Simulation summary

## TlYSe₂O₈ in #12
r2SCAN shifted to the HSE06 gap results
refractive index at 589 nm (along b): 1.72
refractive index at 589 nm (nearly perpendicular to the bc plane): 1.72
refractive index at 589 nm (at 7° from c): 1.76

## Sr24Ca7HgO32 in R3m, no spin
PBE0 results
density: 4.91 g/cm³

## DyRbO₂ in #166
r²SCAN results
mean phonon frequency (Rb): 99 cm-1
mean phonon frequency (Dy): 139 cm-1
mean phonon frequency (O): 357 cm-1

## HgPm₄S₂(101̄1) slab in #194
r2SCAN+rVV10 results
remark: perhaps lowered by a distortion
surface energy: 0.92 J/m2

## Ca(111)–rock salt-type LiF(001) interface
r2SCAN+rVV10 results
remark: this method failed a lab check: a work of adhesion's change between two substrates
work of separation: 0.130 J/m²
work of adhesion (at most twice the metal's surface energy): 0.135 J/m²
contact angle: 140 degrees

## Gd2Fe2I in P63/mmc
r²SCAN results
states at the Fermi level per eV per atom of its element (Gd 5d): 0.55
states at the Fermi level per eV per atom of its element (Gd 4f): 0.013
states at the Fermi level per eV per atom of its element (Fe 3d): 0.84
states at the Fermi level per eV per atom of its element (I 5p): 0.048

## SnInAu in #12
r²SCAN results
remark: doubtful: it includes the strain energy of another functional's geometry
energy of formation: -0.14 eV/atom

## Zr3Al in P63/mmc
r²SCAN results
interband ε2 (3 eV): 18
interband ε2 (5 eV): 6.5